First-principles data

r2SCAN gives ScAl₆BP₈ (space group P3m1, no. 156) a volume of the conventional unit cell (Z = 1) of 322.0 Å³ and a volume per atom of 20.13 Å³. SevenNet-l3i5 (machine-learned potential) predicts that Pd₃PtGe₂Sn₂ (space group Pm, no. 6) has a volume of the conventional unit cell of 147.4 Å³, a number of formula units Z of 1 and a volume per atom of 18.43 Å³. r2SCAN gives MnRuIrSn (space group P42/mmc) a volume of the conventional unit cell (8 atoms) of 121.7 Å³. PBE predicts that IrCu2 (space group I4/mmm) has a volume of the conventional unit cell (Z = 2) of 77.94 Å³.